DFT results

At the r2SCAN level, Cs4PtTe [P4/mmm, tetragonal] shows a mean Cs Bader volume of 41.9 Å^3, a mean Pt Bader volume of 51.1 Å^3 and a mean Te Bader volume of 64.7 Å^3.
At the r²SCAN+rVV10 level, Tl2Cr2GeTe6 [C2/m, monoclinic] shows a 6s-projected local density of states at the Fermi level per eV per thallium atom of 0.14, a 6p-projected local density of states at the Fermi level per eV per thallium atom of 0.073, a 3d-projected local density of states at the Fermi level per eV per chromium atom of 0.19, a 4s-projected local density of states at the Fermi level per eV per germanium atom of 0.19, a 4p-projected local density of states at the Fermi level per eV per germanium atom of 0.045 and a 5s-projected local density of states at the Fermi level per eV per tellurium atom of 0.006.
At the r²SCAN+U level, a (110)-oriented K6Co2O5 surface [P4_2/mnm, tetragonal] (terminated by K6Co2O6 over K, from the bulk band edges) (remark: The ionisation energy lies outside the usual range, so it may be wrong) shows an E_vac − E_VBM of 2.49 eV.
At the r2SCAN level, CuGe2P3 [Imm2, orthorhombic] shows a 3d-projected local density of states at the Fermi level per eV per copper atom of 0.031, a 4s-projected local density of states at the Fermi level per eV per germanium atom of 0.008, a 4p-projected local density of states at the Fermi level per eV per germanium atom of 0.006 and a 3p-projected local density of states at the Fermi level per eV per phosphorus atom of 0.039.
According to r2SCAN, MgRhGa2 [P2_1/c, monoclinic] has a second-order elastic constant C11 of 156 GPa, a second-order elastic constant C12 of 78.3 GPa, a second-order elastic constant C13 of 64.9 GPa, a second-order elastic constant C22 of 156 GPa, a second-order elastic constant C23 of 82.1 GPa and a second-order elastic constant C33 of 187 GPa.
According to r2SCAN, Ca2AgN [Cmcm, orthorhombic] has a density of 4.16 g/cm³, a formation energy with respect to competing phases of -4 meV atom⁻¹, an E_coh of 3.67 eV per atom and a total density of states (TDOS) at EF of 0.12 per eV per atom.
According to r²SCAN+rVV10 shifted to the HSE06 gap, Pr2OCl3 [C2/m, monoclinic] has a n (λ = 589 nm, E at 4° to a) of 1.89, a refractive index nb at 589 nm of 2.91 and a refractive index n for 589 nm light polarised almost normal to the a–b plane of 2.94.
According to r2SCAN, vacancy-assisted diffusion of substitutional Zr on Ga sites in wurtzite GaN (2- charge state) has an Em (3D) of 2.61 eV and an energy at the top of the highest solute-atom jump of 0.62 eV.